Calculated properties

Q: What does HSE06, on the structure from r2SCAN+D4, of the electrons alone, at long wavelengths give for orthorhombic GeS (space group Pnma)?
A: The Δn (HSE06) is 0.125 and the refractive index n (HSE06) is 3.145.
In experiments on it, the refractive index is 3.267 (at 589 nm).